Q: What does r²SCAN+rVV10 give for Tl4GeS4 (Cc)?
A: The Pugh ratio (K/G) is 3.40, the speed of sound (longitudinal) is 2.17 km s⁻¹, the shear wave velocity is 1.00 km s⁻¹, the Debye-averaged speed of sound is 1.12 km s⁻¹, the Debye temperature is 111 K and the minimum lattice thermal conductivity is 0.26 W/(m K).

Q: What does r²SCAN+U give for F6WZn (R-3)?
A: The in-plane (ab) hole effective mass is 7.5 m0 and the effective mass of holes in the c direction is 13 m0.

Task: estimate the r²SCAN+rVV10 result for the (101) surface plane of As2CdZn2 (P42/nmc).
Answer: surface energy per unit area 0.5 J m-2

Q: What does DFT-r2SCAN give for CaYMgAl (F-43m)?
A: The unscreened plasma frequency is 2.80 eV, the r.m.s. Fermi speed is 4.44 ×10⁵ m/s and the ρλ is 29.3 ×10⁻¹⁶ Ω m².

Task: estimate the DFT-r2SCAN result for Ir2RuZr (P4/mmm).
Answer: lightness in the CIE L*a*b* color space 79, CIELAB red-green coordinate a* 3, b* 5 and chroma in the CIE L*a*b* colour space 6

Task: estimate the DFT-HSE06 result for Mn4NiO8 (C2/m).
Answer: calculated direct band gap 3.12 eV

Q: What does DFT-PBEsol give for the (100) surface plane of Ag2GaSr2 (C2/c) (20.0 Å thick film)?
A: The surface energy per unit area is 0.6 J m-2.

Experiment gives O10P4 (amorphous) an optical gap of 8.6 eV (UV absorption edge).
Task: estimate the DFT-HSE06 result for H-form O10P4.
Answer: calculated direct band gap 7.74 eV and calculated band gap including spin-orbit coupling 7.71 eV

Task: estimate the HSEsol result for AlN2V4Zn (P-6m2).
Answer: D(E) averaged from about 0.2 eV below to about 0.2 eV above E_F 0.426 states/eV per atom

Q: What does DFT-r2SCAN give for the (100) surface plane of CoPtTiZn (F-43m) (terminated by half a plane of CoPt over TiZn)?
A: The isotropic surface stress f (tensile positive) is 2.4 N/m.

Q: What does r²SCAN + SOC give for holes in O3SbY3 (C2/m) (remark: The undoped crystal's own electrons and holes change the coefficient by 10 μV/K or more up to 10¹⁸ per cm³ at 600 K and up to 10¹⁹ at 900 K, and the second set's often at heavier doping and lower temperature too. Those values hang on the gap, and on giving electrons and holes the same relaxation time. r2SCAN usually makes a gap too narrow. HSE06 gives these bands a gap of 0.95 eV)?
A: The Seebeck coefficient α for a doping density of 1e+18/cm³ at 300 K is 532 uV/K, the Seebeck coefficient α for a doping density of 1e+19/cm³ at 300 K is 335 uV/K, the Seebeck coefficient α for a doping density of 1e+20/cm³ at 300 K is 151 uV/K and the Seebeck coefficient α for a doping density of 1e+21/cm³ at 300 K is 34 uV/K.

Task: estimate the DFT-r2SCAN result for GePd7Sb2 (I4/mmm).
Answer: E_f -0.4 eV atom⁻¹

Task: estimate the DFT-HSE06 result for Be2GeN4Si (I-42m).
Answer: bulk modulus calculated with the HSE06 hybrid functional 235 GPa, shear modulus (HSE06) 176 GPa and E (HSE06) 422 GPa

Q: What does r²SCAN+rVV10 give for AlNa3Se3 (P21/c)?
A: The calculated E_g is 3.1 eV.

Q: What does DFT-r2SCAN give for Lu3O7Ru (Amm2) (300 K)?
A: The frequency at 50% cumulative lattice thermal conductivity is 48 cm-1 and the frequency at 90% cumulative lattice thermal conductivity is 202 cm-1.

Q: What does DFT-HSE06 give for the (11-20) surface of RaGaAs (P3m1) (8.7 Å film)?
A: The calculated minimum direct band gap is 0.994 eV.

Q: What does DFT-HSE06 give for As on Se's site in monoclinic As2Se3 (P21/c) (site 4e at 0.13 0.62 0.6) (remark: further charges may be stable)?
A: The PL band width W(300 K) for hole capture by the -1 state is 0.32 eV.

Q: What does DFT-PBEsol give for HgMgS2 (P3m1)?
A: The lowest zone-center optical phonon frequency (negative if imaginary) is 23.37 cm-1.

Q: What does DFT-PBEsol give for YSc2InN4 (P4/mmm) (+2% biaxial strain in the (001) plane)?
A: The strain energy is 10.85 meV/atom and the avg. in-plane stress (+ = tension) is 6.872 GPa.

Q: What does DFT-HSE06 give for STeTh (Pnma)?
A: The calculated direct band gap is 0.71 eV, the calculated band gap including spin-orbit coupling is 0.46 eV and the calculated minimum direct band gap with spin-orbit coupling is 0.46 eV.

Task: estimate the r²SCAN+U+rVV10 result for Cl6FeZr (C2/c).
Answer: density ρ 2.98 g/cm^3

Task: estimate the r²SCAN+DMFT at 600 K with J = 0.9 eV result for OV (R-3) (j: 0.9, double counting: following, bands: r2scan, kelvin: 600).
Answer: resistivity change with the assumed scattering rate scaled by 0.1 0.00 %, paramagnetic-state power factor at 600 K from dynamical mean-field theory 1.8 μW/(cm K²) and electronic contribution to the thermal conductivity of the paramagnetic phase at 600 K (DMFT) 1.9 W/(m K)

Q: What does DFT-r2SCAN give for BrCs2I3Pb (Immm) (remark: without LO-TO splitting)?
A: The top zone-centre optical mode is 95 cm-1.

Task: estimate the DFT-r2SCAN result for La7Ru2Ag2 (Imm2).
Answer: energy above the convex hull 77 meV/atom, cohesion energy 4.39 eV atom⁻¹ and density ρ 7.10 g/cm^3